First-principles data

Q: What does PET-OMAD-S (machine-learned potential) give for CsNa₂InCl₆ [R3]?
A: The bulk modulus B_0 is 16 GPa.

Q: What does r2SCAN meta-GGA give for ScInTe₂ [R3̄m]?
A: The bulk modulus B_0 is 34 GPa.